DFT results

Within r2SCAN, Sr4Cu2Zn3 in #12 is found to have a spectral width of the hyperbolic regime of 0.00 eV and a ⟨ε2^inter⟩ (800–2500 nm) of 38.

Mg4Ga2Al5 in #10 was studied in r2SCAN, where its spectral width of the hyperbolic regime equals 0.00 eV and its ⟨ε2^inter⟩ (800–2500 nm) equals 81.

Sc4PdAg2Al in #166 was studied in r2SCAN, where its spectral width of the hyperbolic regime equals 0.00 eV and its ⟨ε2^inter⟩ (800–2500 nm) equals 26.

Within r2SCAN+rVV10, Ag2AsTeS4 in #1 is found to have a spectral width of the hyperbolic regime of 0.40 eV and a ⟨ε2^inter⟩ (800–2500 nm) of 3.4.

Within r2SCAN, ordered Mg0.5Zn2.5Pd2 in #123 is found to have a spectral width of the hyperbolic regime of 0.00 eV and a ⟨ε2^inter⟩ (800–2500 nm) of 38.

Dy2CoGa8 in P4/mmm was studied in r2SCAN, where its spectral width of the hyperbolic regime equals 0.00 eV and its ⟨ε2^inter⟩ (800–2500 nm) equals 37.

CaRhGe2 in #71 was studied in r2SCAN, where its spectral width of the hyperbolic regime equals 0.00 eV and its ⟨ε2^inter⟩ (800–2500 nm) equals 36.

Within r2SCAN, Ti6TaMo2 in C2/m is found to have a spectral width of the hyperbolic regime of 0.00 eV and a ⟨ε2^inter⟩ (800–2500 nm) of 46.

CoAl5 in Pmma was studied in r2SCAN, where its spectral width of the hyperbolic regime equals 0.00 eV and its ⟨ε2^inter⟩ (800–2500 nm) equals 49.

Within r2SCAN, Zr2CoZn3 in #166 is found to have a spectral width of the hyperbolic regime of 0.00 eV and a ⟨ε2^inter⟩ (800–2500 nm) of 40.

Hf2TaPd in P4/mmm was studied in r2SCAN, where its spectral width of the hyperbolic regime equals 0.00 eV and its ⟨ε2^inter⟩ (800–2500 nm) equals 44.

Fe3Co in #63 was studied in r2SCAN, where its spectral width of the hyperbolic regime equals 0.00 eV and its ⟨ε2^inter⟩ (800–2500 nm) equals 26.